Calculated properties

Compound & Space group & System & Functional & Remark & Result \\
\hline
Zr$_3$AlC$_2$ MAX phase & - & temp. 300 K & r2SCAN & - & cubic forces at classical thermal displacements percent of harmonic 12; four phonon percent of heat carrying phonons scattering 5; tunnelling percent of conductivity 2 \\
Ag$_6$Se$_2$S & P4$_2$/mnm, #136 & - & r2SCAN & - & electron mass (in the ab plane) 0.30 m_e; electron mass (along c) 0.12 m_e \\
RhPdAuIn2 (100) & No. 65 & - & r2SCAN & - & work function 4.6 eV \\
Na6(AsF6)F6 & P-1 & - & r2SCAN & - & energy above hull 57 meV/atom; cohesive energy 3.63 eV/atom; density 2.88 g/cm³ \\
V$_2$In & I4/mmm, #139 & constrained to the V$_2$Al lattice & r2SCAN & - & mean distance to the nearest neighbour 2.540 Å; mean distance from the In site to its 14 nearest neighbours 2.842 Å \\
Zr$_2$Zn$_3$Ga$_3$ & Pmmm, #47 & - & r2SCAN & - & phonon-limited resistivity at 300 K 10 μΩ cm \\
GaAl$_2$P$_2$Sb & I-4m2, #119 & +3% biaxial strain in (001), no Poisson relaxation & PET-OMat-S (machine-learned potential) & - & energy relative to the unstrained cell 18.44 meV/atom; mean in-plane stress, positive in tension 3.885 GPa \\
Y5Ru2O12 & C2/m & (100) surface, ending in Y over Y and 2 O, from the bulk band edges & r2SCAN & - & surface ionization energy 3.5 eV \\
Hf$_{0.65}$Al$_{0.2}$Si$_{0.15}$O$_x$N$_y$ glass (N/(N+O) = 0.5) & - & - & r²SCAN+rVV10 & a learned potential made the glass & harmonic heat capacity (100 K) 0.119 J/(g K); harmonic heat capacity (150 K) 0.179 J/(g K); harmonic heat capacity (200 K) 0.229 J/(g K); harmonic heat capacity (250 K) 0.269 J/(g K); harmonic heat capacity (300 K) 0.299 J/(g K); harmonic heat capacity (400 K) 0.341 J/(g K) \\
Y$_4$TeSe$_5$ & C2/m, #12 & temp. 600 K & r²SCAN+rVV10 & - & median free path (heat carriers) 9.0 nm; median speed (heat carriers) 1.8 km/s; median lifetime (heat carriers) 5.3 ps \\
Ag$_2$InGaS$_4$ & I-4, #82 & - & r²SCAN+rVV10 & - & energy of the cheapest swap of two unlike atoms 0.08 eV \\
KIrO$_2$ & P-3m1, #164 & - & SevenNet-0 (machine-learned potential) & - & bulk modulus 87 GPa \\
LaRhTeO$_6$ & P-31c, #163 & p-type transport & HSE06+SOC & The holes are so heavy that they may hop rather than move in bands, which the calculation assumes & Seebeck coefficient at 300 K (doping 1e+18 per cm³) 819 μV/K; Seebeck coefficient at 300 K (doping 1e+19 per cm³) 621 μV/K; Seebeck coefficient at 300 K (doping 1e+20 per cm³) 423 μV/K; Seebeck coefficient at 300 K (doping 1e+21 per cm³) 224 μV/K \\
Ru (0001) [P6$_3$/mmc] on a RbCl (100) [Fm-3m] substrate & - & - & r²SCAN+rVV10 & - & shortest distance across 2.74 Å; interface dipole 2.34 eV \\
Sr$_2$Bi$_2$O$_2$Se$_3$ & C2/m, #12 & (20-1) slab, outermost layer Se, subsurface Bi & r2SCAN & - & surface energy 0.3 J/m2 \\
Sc$_2$Fe & P-1, #2 & double counting: fixed, bands: pbesol, kelvin: 600 & PBEsol+DMFT at 600 K with a fixed double counting, paramagnetic & - & paramagnet's gap by DMFT 0.0 eV; mass enhancement by DMFT 1.32; electronic heat capacity coefficient γ by DMFT, per formula unit 10.6 mJ/(mol K²); paramagnet's largest lasting local moment along one axis by DMFT 0.57 μB; largest instantaneous local moment along one axis by DMFT 1.89 μB \\